r2SCAN gives WFe₃Al₂ (P4/mmm) a bulk modulus of 152 GPa.
r2SCAN predicts that Tl₂F₃ (C2/m) has a bulk modulus of 25 GPa.
r2SCAN predicts that ZnGa2SiAs4 (I-42m) has a bulk modulus of 75 GPa.
r2SCAN gives DyCdGa (P6̄2m) a bulk modulus of 77 GPa.
r2SCAN predicts that D019 MoCo₃ has a bulk modulus of 231 GPa.
r2SCAN predicts that Ra₄Nb₄O₁₁ (P4/mmm) has a bulk modulus of 156 GPa.
rVV10 gives InGeS3 (P-31m) a bulk modulus of 35 GPa.
HSE06 gives Ti₃PbO (Pm3̄m) a bulk modulus of 94 GPa.
PBEsol gives CsNa₂PSe₄ (I4̄2m) a bulk modulus of 20 GPa.
PET-OMat-S (machine-learned potential) predicts that CaAuZn2Ge (I4mm) has a bulk modulus of 67 GPa.
r2SCAN gives CaLaZn2Si2 (P-3m1) a bulk modulus of 68 GPa.
r2SCAN gives PbTcO₃ (Fd3̄m) a bulk modulus of 163 GPa.
MACE-MPA-0 (machine-learned potential) gives Hf₄Zr₂VSb₂ (Amm2) a bulk modulus of 105 GPa.
HSE06 predicts that Ti3TaC (Pm-3m) has a bulk modulus of 180 GPa.
Experiment gives KNiF3 (Pm-3m) a bulk modulus of 85.07 GPa (cubic perovskite, 298 K, adiabatic, from single-crystal elastic constants, ultrasonic pulse). r2SCAN+U gives perovskite potassium trifluoronickelate a bulk modulus of 86 GPa.
PET-OMat-S (machine-learned potential) gives NaCP (Cc) a bulk modulus of 8 GPa.
EAM (force field) predicts that MoWFe₆ (C2/m) (2 + 2 superlattice) has a bulk modulus of 208 GPa.
r2SCAN predicts that Zr₄GeN₂ (Cmcm) has a bulk modulus of 182 GPa.
r2SCAN predicts that Ca₃Au₂Ge₃ (Cmcm) has a bulk modulus of 59 GPa.
r2SCAN+U predicts that double perovskite Tb₂NiMnO₆ has a bulk modulus of 196 GPa.
r2SCAN+U gives FeIrTa2O8 (Cmm2) a bulk modulus of 235 GPa.
r2SCAN gives Ca₂PdAu₃ (Pmm2) a bulk modulus of 66 GPa.
r2SCAN predicts that Ag₂Al₁₃ (P1̄) has a bulk modulus of 94 GPa.
r2SCAN+U gives Zn₂Fe₃RhO₈ (R3̄m) a bulk modulus of 189 GPa.